[r2SCAN shifted to the HSE06 gap] GaInCa2S5 (No. 36): refractive index n (λ → ∞) = 2.39, optical permittivity ε_opt = 5.73, index of refraction at 589 nm = 2.52, Δn(λ → ∞) = 0.055, birefringence at 589 nm = 0.072, constringence = 15
[HSE06] Al3B2As5 (No. 44), +3% biaxial strain in the (100) plane: d_max from As to its first coordination shell = 2.508 Å, (100) out-of-plane strain = -1.190 %
[r²SCAN] Zn2CuNi (No. 123): avg. Im ε_inter for λ from 800 to 2500 nm = 9.6
[r²SCAN] copper (No. 225), +1.5% biaxial strain in the (110) plane, other dimensions held: electron-phonon coupling constant λ = 0.136, average distance an electron travels between collisions at 300 K = 37.73 nm; vs lab value: unstrained Cu (Fm-3m): electron–phonon coupling constant 0.08 (femtosecond pump-probe reflectivity)